Calculated properties

crystal & symmetry & case & theory & result \\
\hline
spinel Cr2CuS4 & - & - & DFT-r2SCAN & interband contribution to ε_2 at 3 eV 7.5; interband contribution to ε_2 at 5 eV 4.5 \\
Zn2SSe & P-4m2 & +1.6% biaxial strain in the (001) plane & DFT-HSE06 & calculated lowest direct bandgap 2.759 eV \\
trigonal CaO6PtTe & P312 & T = 300 K & DFT-r2SCAN & κ_L ∥ a (within one 100 nm grain) 12 W/m-K; grain-interior phonon thermal conductivity parallel to b at 100 nm grain size 12 W/m-K; lattice thermal conductivity along the c axis within a single 100 nm grain 3.5 W/m-K \\
orthorhombic CaLa3O4Se3 & Amm2 & - & DFT-r2SCAN & reflectance at 450 nm 26 %; reflectance at 550 nm 37 %; reflectance at 633 nm 39 %; reflectance at 650 nm 38 % \\
trigonal GdRb2S4Sc & P-3m1 & - & DFT-HSE06 & calculated E_gap 3.02 eV \\
orthorhombic CuLa2PtSi4 & Amm2 & - & DFT-r2SCAN & ρλ along the worst axis 31.4 ×10⁻¹⁶ Ω m² \\
rhombohedral In2Se6Zn3 & R3 & Co on the Zn site (Co_{Zn}), at the defect's most favorable μ limit & r2SCAN+rVV10 with HSE06 band edges & energy of formation for net charge +1 with the electron chemical potential at the VBM 0.09 eV; energy of formation for net charge 0 with the electron chemical potential at the VBM 0.11 eV; energy of formation for net charge -1 with the electron chemical potential at the VBM 2.08 eV \\
monoclinic SeTe2Zn3 & Cc & Li on the Zn site (Li_{Zn}), Wyckoff site 4a, (x, y, z) = (0, 0.08, 0), atomic chemical potentials minimizing the defect formation energy & r2SCAN+rVV10 with HSE06 band edges & defect formation energy at mid-gap -0.11 eV \\